hybrid DFT (HSE06) gives a H interstitial complexed with a substitutional P impurity at the Ge site in zinc-blende SiGe [F$\bar{4}$3m, cubic] (chemically ordered alloy) (remark: shallow levels aren't counted) a lowest-energy charge state throughout the bandgap of 0 e. hybrid DFT (HSE06) gives a substitutional O impurity at the N site complexed with a substitutional B impurity at the Ga site in α-GaN (remark: shallow levels aren't counted) a lowest-energy charge state throughout the bandgap of 1 e.